TASK run on Hf2SnGeO8 (space group Cmm2) finished: hole effective mass mh* harmonically averaged over directions = 1.841 m0
PBEsol run on Mg3CdO4 (space group Cmmm, No. 65) (remark: doubtful) finished: hole effective mass mh* harmonically averaged over directions = 1.351 m0
PBEsol run on Cd3Zn2SeTe4 (space group I-4m2) finished: hole effective mass mh* harmonically averaged over directions = 0.150 m0, modulus of rigidity (Hill average) = 17.16 GPa, Young's modulus (Voigt–Reuss–Hill average) = 45.84 GPa, elastic stiffness c11 = 74.03 GPa, elastic stiffness c12 = 26.19 GPa
rVV10 run on RbAgZnS2 (space group C2/c) finished: hole effective mass mh* harmonically averaged over directions = 0.344 m0